When orthorhombic Ba2CaSe4Sr [Cmmm] is calculated with PBEsol0+SOC, the unit-cell volume is 508.7 Å³ and the number of formula units Z is 2.